Computed values

MACE-MPA-0 (machine-learned potential) run on PbMnTe2 (C2/m) finished: cell volume V (Z = 2) = 238.1 Å³
r²SCAN run on Cs5CuSb2 (R-3m) finished: unit-cell volume (hexagonal axes, Z = 3) = 1074 Å³